DFT results

## Cu2CdSnTe2S2 (Fmm2), anion: S
r2SCAN+rVV10 results
energy change on hydrolysis to give H2S: 0.11 eV per H₂O